We ran r²SCAN on orthorhombic MgPtZn2 (space group Pmmn) and found that its volume per atom is 14.9 Å3/atom.
When cubic NbIrCu4 (space group F-43m) is calculated with GGA-PBEsol, the volume per atom is 12.5 Å3/atom.
We ran r²SCAN on tetragonal BeCd4S5 (space group I-4) (pressure: 1 GPa) and found that its volume per atom is 22.3 Å3/atom.
We ran GGA-PBEsol on In2Ga5As6Sb (space group R3m) and found that its volume per atom is 25.1 Å3/atom.